Computed values

Crystal, Space group, Functional, Remark, net spin moment [Bohr magnetons per atom]
Na3Cu3P2, R-3m, r2SCAN+rVV10, -, 0.00
Sr2OsH6, Fm-3m, r2SCAN+D3, -, 0.00
SrTlIn2, P4/mmm, r2SCAN+rVV10, -, 0.00
LuNi2Al5, Immm, GGA-PBE, -, 0.00
ScBC3, Pbam, GGA-PBE, -, 0.00
Na2Ca2Ta3O10, I4/mmm, r2SCAN+rVV10, -, 0.00
LiCuW4O12, Immm, r²SCAN, -, 0.00
Y3InN, Pm-3m, r²SCAN, -, 0.00
LaZnSi, P-6m2, r²SCAN, -, 0.00
TaBe2B6, P63/mmc, r²SCAN, -, 0.00
Mn2FeCo3Sb3, Imm2, r²SCAN, -, 1.11
LiCuS, Ibam, HSEsol, -, 0.00
KBiS2, R-3m, r2SCAN+rVV10, -, 0.00
LaLu2Bi3, P63/mcm, r²SCAN, -, 0.00
AlB, P63/mmc, r2SCAN+rVV10, -, 0.00
AgAsF6, Fm-3m, r²SCAN, -, 0.00
Cs3Ni2F7, Cmmm, r2SCAN+U, -, 0.00
PbMn3O4, I-42m, r2SCAN+U, the magnetic order is undecided, 0.00
Ru2VIn, Fm-3m, r²SCAN, -, 0.00
YNiGa3Ge, I4mm, r²SCAN, -, 0.00
Au3TlSi, P4/nmm, r²SCAN, -, 0.00
BiXeBr3, Fd-3m, r2SCAN+rVV10, -, 0.00
L21 Rh2MnAl, -, r²SCAN, -, 0.00
LiUO2(BO3), P1, r2SCAN+rVV10, -, 0.00